According to r²SCAN+U, Ag₃FeO₄ (space group No. 12) has a conventional cell volume of 205.4 Å³ and a number of atoms in the cell of 16. According to GGA-PBE, Cs₂AuInI₆ (space group No. 123) has a volume of the unit cell (Z = 1) of 431.6 Å³. At the HSE level, BaZnO₂ (space group No. 152) shows a cell volume V of 202.6 Å³ and a number of atoms in the cell of 12. According to PET-OMat-S (machine-learned potential), Co₃Ni₂ (space group No. 123) has a unit-cell volume of 108.3 Å³ and a number of formula units Z of 2. According to GGA-PBEsol, Mn (space group No. 229) (remark: not the ground state) has a unit cell volume (2 atoms) of 21.05 Å³ and a volume per atom of 10.52 Å³. According to r²SCAN+rVV10, Sr₃Ac₂Sn₄ (space group No. 14) has a conventional cell volume of 637.9 Å³, a number of formula units Z of 2 and a volume per atom of 35.44 Å³. According to WC, CsRbLi₄As₂ (space group No. 25) has a cell volume of 204.3 Å³, a number of atoms in the cell of 8 and a volume per atom of 25.54 Å³. According to r²SCAN+rVV10, AgNiIn₃ (space group No. 156) has a cell volume of 97.61 Å³ and a number of atoms in the cell of 5. At the r²SCAN level, Co₆B (space group No. 194) shows a unit cell volume of 138.9 Å³ and a number of formula units Z of 2. At the GGA-PBE level, Ge₂Si (space group No. 139) shows a unit-cell volume (Z = 2) of 113.3 Å³. According to r²SCAN+SOC, LuAgMo₂O₈ (space group No. 164) has a unit-cell volume (Z = 1) of 196.5 Å³. At the r²SCAN level, Sr₃Ir₂O₉ (space group No. 8) shows a volume of the conventional unit cell (28 atoms) of 355.6 Å³. At the AM05 level, RuNbN₂ (space group No. 187) shows a volume of the conventional unit cell (Z = 1) of 41.06 Å³ and a volume per atom of 10.26 Å³. According to rev-vdW-DF2, LiI·H₂O (space group No. 51) has a volume of the unit cell (Z = 2) of 153.2 Å³ and a volume per atom of 15.32 Å³. At the r²SCAN level, TaPt₂Se₄STe (space group No. 8) shows a unit cell volume of 423.3 Å³ and a number of atoms in the cell of 18. According to LDA, body-centered cubic Au has a cell volume V (2 atoms) of 33.11 Å³.